rhombohedral LuBiO$_{3}$ (R3c, no. 161) | DFT-r2SCAN | square root of the per-axis mean-square displacement (MSD) of Lu at 0 K 0.031 Å | square root of the per-axis mean-square displacement (MSD) of Bi at 0 K 0.033 Å | square root of the per-axis mean-square displacement (MSD) of O at 0 K 0.059 Å
orthorhombic HfTiN (Cmmm, no. 65), (110) slab, outermost layer Hf, subsurface N | DFT-r2SCAN | E$_{vac}$ − E$_{F}$ 3.97 eV
monoclinic Sr$_{4}$CaYCu$_{4}$Ga$_{2}$O$_{14}$ (C2, no. 5) | DFT-HSE06 | largest sphere-integrated Cu moment magnitude 0.62 μ_B
Cmcm SrSn(111) on P21/m ZrSe3(001) | r2SCAN+rVV10 (remark: this method failed a lab check: work of separation) | work of separation 1.00 J/m²
ScAlGe (P4/nmm) | DFT-r2SCAN | cell parameter a 3.876 Å | c 7.161 Å
Ca2Ni (C2/m) | r2SCAN+rVV10 | real relative permittivity (n² − k²) at 633 nm -5.7 | imaginary dielectric function ε$_{2}$(633 nm) 13
monoclinic Ta$_{4}$W$_{3}$ (Cm, no. 8) | DFT-r2SCAN | electronic DOS at the Fermi energy 0.75 per eV per atom
monoclinic LiInCl$_{4}$ (C2/m, no. 12) | r2SCAN+rVV10 | energy above the hull (EAH) 8 meV atom⁻¹ | atomisation energy per atom 3.26 eV atom⁻¹ | mass per unit volume 3.18 g cm⁻³
tetragonal Mo$_{2}$Rh$_{9}$Zn (P4/mmm, no. 123) | DFT-r2SCAN | CIELAB lightness L* 89 | CIELAB red-green coordinate a* -2 | b* (CIELAB color) 1 | metric chroma C*$_{ab}$ 2
rhombohedral KScHf$_{3}$CN$_{4}$ (R3m, no. 160) | DFT-r2SCAN | theoretical E$_{gap}$ 0.56 eV
orthorhombic Sm$_{2}$FeGe$_{4}$ (Amm2, no. 38), (100) slab | DFT-r2SCAN | E$_{vac}$ − E$_{F}$ 3.65 eV
monoclinic Ba$_{2}$AgMoO$_{6}$ (C2/m, no. 12) | DFT-r2SCAN | mass per unit volume 6.61 g cm⁻³
monoclinic ordered Mg$_{0.5}$Zn$_{0.5}$Se (Cm, no. 8), Se-site F ($\mathrm{F_{Se}}$), Wyckoff position 2a at (0.68, 0, 0.55), chemical potentials most favourable to the defect | r2SCAN+rVV10 with HSE06 band edges | E$_{form}$ at the VBM (q = +1) -0.31 eV | E$_{form}$ at the VBM (q = 0) 2.48 eV | E$_{form}$ at the VBM (q = -1) 4.36 eV
cubic Y$_{4}$Rh$_{3}$ (I-43d, no. 220) | DFT-r2SCAN | shortest Y–Rh distance 2.77 Å
tetragonal Pd$_{5}$Au$_{2}$Zn (I4/mmm, no. 139) | DFT-r2SCAN | volume-normalised absorption cross-section of a small spherical particle in water over 400–700 nm 21 μm²/μm³ | volume-normalised absorption cross-section of a small spherical particle in water over 700–1350 nm 4.0 μm²/μm³
tetragonal TiRhCu$_{2}$ (I4/mmm, no. 139), uniaxial strain ∥ [100]: -1.5% | BLYP | atomic volume 14.0 Å3/atom